DFT results

ZrSnO4 (space group Cmmm) by evGW0 from r2SCAN -> Eg^dir (evGW₀) 4.59 eV